Simulation summary

| Formula | Symmetry | Functional | Result |
|---|---|---|---|
| NbVAl | Imma | DFT-PBEsol | unit cell volume (Z = 4) 182.8 Å³; volume per atom 15.24 Å³ |
| WMoSe4 | P-6m2 | GFN1-xTB (tight binding) | unit cell volume (6 atoms) 116.1 Å³ |